{"compound": "AgPd₉Zr₂", "space_group": "P4/mmm, No. 123", "method": "DFT-r2SCAN", "Im ε_inter at ħω = 3 eV": 17, "Im ε_inter at ħω = 5 eV": 7.5}
{"compound": "CuTi₂", "space_group": "I4/mmm, No. 139", "system": "Cu–Ti antisite pair, charge: 0", "method": "DFT-r2SCAN", "antisite pair formation energy (nearby sites) [eV]": 1.83}